Computed values

monoclinic Fe3 O6 Sc1 (C2/c, monoclinic); r2SCANh; net moment 0.00 μB/formula unit
triclinic Co1 F7 Ga1 (P$\bar{1}$, triclinic); r2SCAN+U; magnetic moment 0.00 μB per formula unit
Mn(OH)3·H2O (Pc); r2SCAN+rVV10; net magnetic moment per formula unit 0.00 μB
monoclinic Br1 I4 K1 Sn2 (P2$_1$/c, monoclinic); r2SCAN; total spin moment 0.00 μB per formula unit
trigonal Re4 S1 Se1 Te6 (P3m1, trigonal); LDA (remark: doubtful); magnetic moment 0.00 μB per formula unit
Sr3OI3Cl (P-1); r2SCAN+rVV10; magnetic moment per formula unit 0.00 μB
tetragonal La3 Ni2 S7 (I4/mmm, tetragonal); r2SCAN; total magnetic moment 0.00 μB per formula unit
tetragonal Ba3 Te6 Ti2 (I4/mmm, tetragonal); r2SCAN (remark: doubtful: the cell isn't fully relaxed; another spin order may be lower); net magnetic moment 2.01 μB/formula unit